double perovskite Sr2CuOsO6
functional: PBEsol
total magnetic moment per formula unit: 1.00 μB

monoclinic YAgO2 (P2/c)
functional: HSE06
total spin moment per formula unit: 0.00 μB

trigonal Ga2PTe (P-3m1)
functional: r²SCAN
magnetic moment: 0.00 μB per formula unit

tetragonal Ca2InSn2 (P4/mnc)
functional: r²SCAN
net magnetic moment: 0.00 μB/formula unit

triclinic Y4Zr3O12 (P-1)
functional: r²SCAN
total magnetic moment: 0.00 μB per formula unit

rhombohedral EuO (R3m)
functional: PBEsol
remark: not the ground state
total spin moment: 0.00 μB/formula unit

tongbaite (Cr3C2)
functional: r²SCAN
total magnetic moment: 0.00 μB per formula unit

tetragonal ErCoGa5 (P4/mmm)
functional: r²SCAN
remark: another spin order may be lower
total magnetic moment: 2.55 μB/formula unit

rhombohedral Ca2Cu15Ag2 (R-3m)
functional: r²SCAN
total spin moment per formula unit: 0.00 μB

Fe2MnSi (Fm-3m)
functional: PBE+D3
remark: in its own antiferromagnetic order
magnetic moment: 0.00 μB/formula unit

Na5LiB2P4 (P-1)
functional: r2SCAN+rVV10
magnetic moment: 0.00 μB per formula unit

rhombohedral InGaSe (R-3m)
functional: r2SCAN+rVV10
total spin moment: 0.00 μB/formula unit

ZrTi2Nb6 (P-3m1)
functional: PBE
total magnetic moment: 0.00 μB per formula unit

hexagonal NaCa4Be5Si5 (P-6m2)
functional: PBEsol
net moment per formula unit: 0.00 μB

TlBa4Ti2Ta3O16 (P4/mmm)
functional: r2SCAN+rVV10
net magnetic moment: 0.00 μB per formula unit

hexagonal CaSiP (P-6m2)
functional: PBE
magnetic moment: 0.00 μB per formula unit